{"formula": "GeSbSe", "sg": "C2/m", "xc": "r²SCAN+rVV10", "unit cell volume (Z = 4) [Å³]": 339.8}
{"formula": "ordered Mg0.25Cd0.5Zn0.25Se", "sg": "Cm", "xc": "MACE-MPA-0 (machine-learned potential)", "unit cell volume [Å³]": 444.9, "number of atoms in the cell": 16, "volume per atom [Å³]": 27.81}